Computed values

Task: estimate the revPBE+D3 result for Tl4Ta2S11 in P-1, #2 (remark: D3 may have made this false; it relaxed far from the starting structure).
Answer: cell volume (34 atoms) 945.5 Å³

Q: What does AM05 give for Sr2SnTiO6 in P4/mmm, #123?
A: The cell volume is 127.2 Å³ and the number of atoms in the cell is 10.

Task: estimate the PET-OMAD-S (machine-learned potential) result for 2H-silicon carbide in P6_3mc, #186.
Answer: cell volume 41.42 Å³ and number of formula units Z 2

Q: What does r²SCAN give for rock-salt germanium monosulfide?
A: The cell volume (8 atoms) is 156.5 Å³.

Q: What does PBEsol give for MoGe in P213?
A: The cell volume is 121.0 Å³, the number of formula units Z is 4 and the volume per atom is 15.12 Å³.

Task: estimate the MACE-MPA-0+D3(BJ) (machine-learned potential) result for CsRbPb2Br6 in P4/mmm, #123.
Answer: cell volume (10 atoms) 416.8 Å³

Task: estimate the r²SCAN result for ScGa4AlP6 in P3m1, #156.
Answer: cell volume 254.5 Å³, number of formula units Z 1 and volume per atom 21.20 Å³

Q: What does r²SCAN give for β-stannous pyrophosphate?
A: The cell volume is 668.4 Å³, the number of atoms in the cell is 44 and the volume per atom is 15.19 Å³.

Q: What does r²SCAN give for Ba2MgF6 in P-3m1, #164?
A: The cell volume is 128.5 Å³ and the number of atoms in the cell is 9.

Task: estimate the PBEsol result for AgBiO2 in R-3m, #166.
Answer: cell volume (hexagonal axes, 12 atoms) 217.7 Å³

Q: What does PBE give for Rb2MnSe2 in Ibam, #72?
A: The cell volume is 682.5 Å³ and the number of formula units Z is 4.

Task: estimate the AM05 result for Ta2WRu in F-43m.
Answer: cell volume (16 atoms) 254.1 Å³

Task: estimate the PET-OMAD-S (machine-learned potential) result for vacancy-ordered double perovskite cesium hexachlorotungstate(IV).
Answer: cell volume 1036 Å³, number of formula units Z 4 and volume per atom 28.78 Å³

Q: What does PET-OMAD-S (machine-learned potential) give for In2Ga3P2Bi3 in R3m, #160?
A: The cell volume (hexagonal axes, Z = 3) is 867.5 Å³.

Q: What does HSE06 give for WTi3C4 in Amm2?
A: The cell volume (Z = 2) is 205.5 Å³.

Q: What does r²SCAN give for CuGaSnTe4 in I-4, #82?
A: The cell volume (Z = 2) is 441.9 Å³.

Task: estimate the r2SCAN+rVV10 result for PdCrTe4 in P2/m.
Answer: cell volume (Z = 1) 152.9 Å³

Q: What does HSE06 give for Zr2TiNbGe2 in P-4m2?
A: The cell volume (6 atoms) is 109.1 Å³ and the volume per atom is 18.19 Å³.

Task: estimate the r²SCAN result for Y2Sc4Ga3N3 in C2/c, #15.
Answer: cell volume 786.7 Å³ and number of formula units Z 4

Q: What does r²SCAN give for Sc3PtAl3Si2 in P-62m, #189?
A: The cell volume is 153.8 Å³, the number of formula units Z is 1 and the volume per atom is 17.09 Å³.

Task: estimate the PET-OMAD-S (machine-learned potential) result for TiTaW2 in F-43m.
Answer: cell volume 256.9 Å³, number of atoms in the cell 16 and volume per atom 16.05 Å³

Task: estimate the HISS result for Nb4AlC2P in P-6m2, #187.
Answer: cell volume (8 atoms) 110.7 Å³ and volume per atom 13.84 Å³

Q: What does LDA give for SrAg5 in P6/mmm, #191?
A: The cell volume is 121.5 Å³ and the number of formula units Z is 1.

Task: estimate the MS-PBEl result for orthorhombic nickel monosilicide in Pnma, #62.
Answer: cell volume 94.62 Å³ and number of formula units Z 4